DFT results

crystal & space group & case & functional & result \\
\hline
yttrium carbodiimide (Y2(CN2)3) & C2/m & interstitial Li (Li_i) & r²SCAN with HSE06 band edges & number of singly occupied orbitals in the +1 charge state 0.00; number of singly occupied orbitals in the 0 charge state 1 \\
Y2Mn2FeCoGe4 & C222 & - & r2SCAN meta-GGA & net magnetization 1.10 Bohr magnetons per atom \\